Computed values

RbKNa2Bi2Si2O7(CO3)2 (P-1) by r2SCAN+rVV10 -> net spin moment 0.00 μ_B/atom